First-principles data

Formula	Space group	Functional	Result
cubic V3Fe5	#229	r²SCAN	V 3d projected DOS at the Fermi level (states/eV per V atom) 0.88; Fe 3d projected DOS at the Fermi level (states/eV per Fe atom) 0.41
rhombohedral Pt2Cu2Ge	#166	r²SCAN	Pt 5d projected DOS at the Fermi level (states/eV per Pt atom) 0.17; Cu 3d projected DOS at the Fermi level (states/eV per Cu atom) 0.080; Ge 4s projected DOS at the Fermi level (states/eV per Ge atom) 0.037; Ge 4p projected DOS at the Fermi level (states/eV per Ge atom) 0.23
tetragonal Cr3Pd12Ag	#123	r²SCAN	Cr 3d projected DOS at the Fermi level (states/eV per Cr atom) 1.75; Pd 4d projected DOS at the Fermi level (states/eV per Pd atom) 1.24; Ag 4d projected DOS at the Fermi level (states/eV per Ag atom) 0.14
La6CoSn2	Fm-3m	r²SCAN	La 5d projected DOS at the Fermi level (states/eV per La atom) 0.69; La 4f projected DOS at the Fermi level (states/eV per La atom) 0.089; Co 3d projected DOS at the Fermi level (states/eV per Co atom) 0.31; Sn 5s projected DOS at the Fermi level (states/eV per Sn atom) 0.004; Sn 5p projected DOS at the Fermi level (states/eV per Sn atom) 0.10
tetragonal Sm2Pt6P3	#141	r²SCAN	Sm 5d projected DOS at the Fermi level (states/eV per Sm atom) 0.44; Pt 5d projected DOS at the Fermi level (states/eV per Pt atom) 0.44; P 3p projected DOS at the Fermi level (states/eV per P atom) 0.29
monoclinic Y2Nb4Zn3C3	#15	r²SCAN	Y 4d projected DOS at the Fermi level (states/eV per Y atom) 0.49; Nb 4d projected DOS at the Fermi level (states/eV per Nb atom) 0.70; Zn 3d projected DOS at the Fermi level (states/eV per Zn atom) 0.014; C 2p projected DOS at the Fermi level (states/eV per C atom) 0.12
tetragonal Ca2RuPtN	#123	r²SCAN	Ca 3d projected DOS at the Fermi level (states/eV per Ca atom) 0.18; Ru 4d projected DOS at the Fermi level (states/eV per Ru atom) 0.79; Pt 5d projected DOS at the Fermi level (states/eV per Pt atom) 0.25; N 2p projected DOS at the Fermi level (states/eV per N atom) 0.20
tetragonal La2Cu4InSn3	#115	r²SCAN	Sn 5p projected DOS at the Fermi level (states/eV per Sn atom) 0.37
tetragonal Pd4CuAg	#123	r²SCAN	Pd 4d projected DOS at the Fermi level (states/eV per Pd atom) 1.05; Cu 3d projected DOS at the Fermi level (states/eV per Cu atom) 0.57; Ag 4d projected DOS at the Fermi level (states/eV per Ag atom) 0.086
HfNi5P	P4/mmm	r²SCAN	Hf 5d projected DOS at the Fermi level (states/eV per Hf atom) 0.34; Ni 3d projected DOS at the Fermi level (states/eV per Ni atom) 0.47; P 3p projected DOS at the Fermi level (states/eV per P atom) 0.40
monoclinic ordered Sc2Te2.5Se0.5	#12	r²SCAN+rVV10	Sc 3d projected DOS at the Fermi level (states/eV per Sc atom) 0.13; Te 5s projected DOS at the Fermi level (states/eV per Te atom) 0.002; Te 5p projected DOS at the Fermi level (states/eV per Te atom) 0.21; Se 4p projected DOS at the Fermi level (states/eV per Se atom) 0.033
Mg2Zr3Rh3	P63/mcm	r²SCAN	Zr 4d projected DOS at the Fermi level (states/eV per Zr atom) 1.06; Rh 4d projected DOS at the Fermi level (states/eV per Rh atom) 0.33
PbFe2PaO8	I-4m2	r²SCAN+U	Pb 6s projected DOS at the Fermi level (states/eV per Pb atom) 0.008; Pb 6p projected DOS at the Fermi level (states/eV per Pb atom) 0.022; Fe 3d projected DOS at the Fermi level (states/eV per Fe atom) 0.37; Pa 6d projected DOS at the Fermi level (states/eV per Pa atom) 0.027; Pa 5f projected DOS at the Fermi level (states/eV per Pa atom) 0.21; O 2p projected DOS at the Fermi level (states/eV per O atom) 0.40
hexagonal LaYPd4Sn2	#187	r²SCAN	La 5d projected DOS at the Fermi level (states/eV per La atom) 0.79; La 4f projected DOS at the Fermi level (states/eV per La atom) 0.070; Y 4d projected DOS at the Fermi level (states/eV per Y atom) 0.50; Pd 4d projected DOS at the Fermi level (states/eV per Pd atom) 0.19; Sn 5s projected DOS at the Fermi level (states/eV per Sn atom) 0.025; Sn 5p projected DOS at the Fermi level (states/eV per Sn atom) 0.63
tetragonal SmRu2P2	#139	r²SCAN	Sm 5d projected DOS at the Fermi level (states/eV per Sm atom) 0.52; Ru 4d projected DOS at the Fermi level (states/eV per Ru atom) 0.49; P 3p projected DOS at the Fermi level (states/eV per P atom) 0.15
monoclinic Ni2Cu2Ga	#12	r²SCAN	Ni 3d projected DOS at the Fermi level (states/eV per Ni atom) 0.76; Cu 3d projected DOS at the Fermi level (states/eV per Cu atom) 0.13; Ga 4s projected DOS at the Fermi level (states/eV per Ga atom) 0.089; Ga 4p projected DOS at the Fermi level (states/eV per Ga atom) 0.33